Computed values

We ran PBEsol on Ga4PAsSb2 (space group Cm) (+4.5% shear strain between [001] and [010]) and found that its E(ε) − E(0) is 5.835 meV atom⁻¹ and its tangential stress is 1.686 GPa.
We ran r2SCAN+D3(BJ)-ATM on Ga2Se2S (space group Cm) (-1.5% biaxial strain in the (100) plane) and found that its E(ε) − E(0) is 4.814 meV atom⁻¹ and its average of the two in-plane principal stresses (tension taken as positive) is -2.353 GPa.
When Be<sub>2</sub>SnGeAs<sub>4</sub> (space group I-4) ((001) biaxial strain, ε = -1%) is calculated with mBEEF, the E(ε) − E(0) is 1.921 meV atom⁻¹ and the average of the two in-plane principal stresses (tension taken as positive) is -1.421 GPa.
We ran Stillinger-Weber (force field) on Cd<sub>5</sub>ZnSSe<sub>5</sub> (space group R3) ((0001) biaxial strain, ε = -0.5%) and found that its E(ε) − E(0) is 0.491 meV atom⁻¹ and its average of the two in-plane principal stresses (tension taken as positive) is -0.599 GPa.
When BiNbO<sub>4</sub> (space group Cmc2<sub>1</sub>) ((001) biaxial strain, ε = +0.75%) is calculated with MACE-MPA-0 (machine-learned potential), the E(ε) − E(0) is 1.073 meV atom⁻¹ and the average of the two in-plane principal stresses (tension taken as positive) is 1.571 GPa.
When Hg2Cd6S7Se (space group P3m1) (-1% biaxial strain in the (11-20) plane) is calculated with r2SCAN, the E(ε) − E(0) is 1.353 meV atom⁻¹ and the average of the two in-plane principal stresses (tension taken as positive) is -0.721 GPa.
We ran WC on YLuN<sub>2</sub> (space group P-3m1) ((0001) biaxial strain, ε = +1.2%) and found that its E(ε) − E(0) is 4.833 meV atom⁻¹ and its average of the two in-plane principal stresses (tension taken as positive) is 4.641 GPa.
When Sc<sub>2</sub>InAlN<sub>4</sub> (space group R3m) ((0001) biaxial strain, ε = +0.75%) is calculated with PET-OMAD-S (machine-learned potential), the E(ε) − E(0) is 1.660 meV atom⁻¹ and the average of the two in-plane principal stresses (tension taken as positive) is 3.297 GPa.